Simulation summary

CoRh (space group C2/m) / PBE / volume of the conventional unit cell 101.4 Å³ / number of atoms in the cell 8 / volume per atom 12.67 Å³
Fe$_5$Ge$_3$ (iron germanide) (space group I4/mcm) / r2SCAN / volume of the conventional unit cell 410.5 Å³ / number of formula units Z 4
ordered PbS$_{0.25}$Se$_{0.375}$Te$_{0.375}$ (space group Pmm2) / PBE / volume of the conventional unit cell 512.0 Å³ / number of atoms in the cell 16
B2 CoAl (space group Pm-3m) / PET-OMat-S (machine-learned potential) / volume of the conventional unit cell 23.18 Å³ / number of atoms in the cell 2